First-principles data

When gadolinium actinium oxide (GdAc5O8) (P3m1, no. 156) is calculated with r²SCAN, the volume of the unit cell is 276.9 Å³ and the number of atoms in the cell is 14.

We ran optB86b-vdW on Cs2TeI6 (Fm-3m) and found that its cell volume V (36 atoms) is 1587 Å³.

When CuAu-ordered GaAlN2 (P-4m2) is calculated with RPBE, the unit cell volume is 45.40 Å³ and the number of formula units Z is 1.

When intermetallic Ba3Cu2Sn4 (C2/m, no. 12) is calculated with r²SCAN, the unit cell volume is 576.0 Å³, the number of atoms in the cell is 18 and the volume per atom is 32.00 Å³.

When Ga2NAs (P-4m2) is calculated with r²SCAN, the volume of the conventional unit cell is 66.56 Å³ and the number of atoms in the cell is 4.

We ran r²SCAN+U+rVV10 on FeRhO2(SO4) (P2_1/c, no. 14) and found that its cell volume (36 atoms) is 378.4 Å³.

We ran PBEsol on Sr2PtCoSi2 (P-4m2) and found that its unit-cell volume is 135.5 Å³ and its number of formula units Z is 1.

We ran r²SCAN on TiMo6Mn (R-3m) and found that its cell volume (hexagonal axes) is 366.0 Å³ and its number of atoms in the cell is 24.

When intermetallic CrPt2Pd (P4/mmm, no. 123) is calculated with vdW-DF-cx, the cell volume V (Z = 1) is 57.50 Å³ and the volume per atom is 14.37 Å³.

When mercury aluminum sulfide (Hg3Al2S6) (R3, no. 146) is calculated with SevenNet-l3i5 (machine-learned potential), the unit cell volume (hexagonal axes, 33 atoms) is 842.1 Å³.

When intermetallic ScIrCoIn (F-43m, no. 216) is calculated with PET-OMat-S (machine-learned potential), the unit cell volume is 258.0 Å³ and the number of formula units Z is 4.

We ran r²SCAN on barium magnesium mercury arsenide (Ba2MgHgAs4) (I-4m2, no. 119) and found that its unit cell volume (16 atoms) is 432.0 Å³ and its volume per atom is 27.00 Å³.